DFT-PBE run on tetragonal HfZrCSi (P4/mmm, no. 123) finished: formation energy per atom = -0.41 eV atom⁻¹
DFT (r2SCAN) run on cubic LiMgPtAs (F-43m, no. 216), NSP calculation finished: formation energy per atom = -0.52 eV atom⁻¹
DFT (r2SCAN) run on ZrTiN (Imma) finished: formation energy per atom = -1.42 eV atom⁻¹
DFT (r2SCAN) run on orthorhombic YRu2SiC (Cmcm, no. 63) finished: formation energy per atom = -0.70 eV atom⁻¹
DFT (r2SCAN) run on cubic Ca3Pd4Ga4 (I-43m, no. 217) finished: formation energy per atom = -0.75 eV atom⁻¹
PBE+D3 run on rhombohedral SiTe4 (R-3m, no. 166) finished: formation energy per atom = 0.08 eV atom⁻¹
DFT (r2SCAN) run on trigonal Hf3WAl2C2 (P3m1, no. 156) finished: formation energy per atom = -0.61 eV atom⁻¹
DFT (r2SCAN) run on trigonal Mn3Co6Ge2Si (P-3m1, no. 164) finished: formation energy per atom = -0.34 eV atom⁻¹
r2SCAN+rVV10 run on orthorhombic AgBiSCl2 (Cmcm, no. 63) finished: formation energy per atom = -0.80 eV atom⁻¹
DFT (r2SCAN) run on KYGe4 (P-3m1) finished: formation energy per atom = -0.43 eV atom⁻¹
DFT (r2SCAN) run on NaVN2 (P4/nmm) finished: formation energy per atom = -0.91 eV atom⁻¹
DFT (r2SCAN) run on tetragonal LaScGe (I4/mmm, no. 139) finished: formation energy per atom = -0.83 eV atom⁻¹
DFT-PBEsol run on rhombohedral Zr2ScB6 (R-3m, no. 166) finished: formation energy per atom = -1.03 eV atom⁻¹
rev-vdW-DF2 run on orthorhombic TlCa2SbSe4 (Cmmm, no. 65) finished: formation energy per atom = -1.21 eV atom⁻¹
DFT (r2SCAN) run on monoclinic Ag3Ir(CN)6 (Cm, no. 8), NSP calculation finished: formation energy per atom = 0.35 eV atom⁻¹
MACE-MPA-0 (machine-learned potential) run on hexagonal TiGe (P6_3/mmc, no. 194) finished: formation energy per atom = -0.13 eV atom⁻¹
r2SCAN+D4 run on monoclinic USb2O6 (C2/m, no. 12) finished: formation energy per atom = -2.28 eV atom⁻¹
DFT-PBE run on hexagonal V2CoB6 (P6/mmm, no. 191) finished: formation energy per atom = -0.45 eV atom⁻¹
DFT (r2SCAN) run on tetragonal YPt2Si2 (P4/nmm, no. 129) finished: formation energy per atom = -1.17 eV atom⁻¹
PBE+D4 run on tetragonal MgZn2S3 (I-4m2, no. 119) finished: formation energy per atom = -1.13 eV atom⁻¹
DFT (r2SCAN) run on tetragonal Ti3SnH2 (P4_2/mmc, no. 131) finished: formation energy per atom = -0.48 eV atom⁻¹
DFT (r2SCAN) run on LiMg2Si (Fm-3m) finished: formation energy per atom = -0.03 eV atom⁻¹
DFT (r2SCAN) run on BaPdAs (P63/mmc) finished: formation energy per atom = -1.07 eV atom⁻¹
DFT (r2SCAN) run on monoclinic Na5Ti2Sb4 (C2, no. 5) finished: formation energy per atom = -0.51 eV atom⁻¹